First-principles data

rhombohedral ordered Hg0.5Cd0.5S0.5Te0.5 [R3m], biaxially strained by +2% in the (0001) plane by SG4 -> softest optical mode frequency at q = 0 (negative if unstable) 21.62 cm⁻¹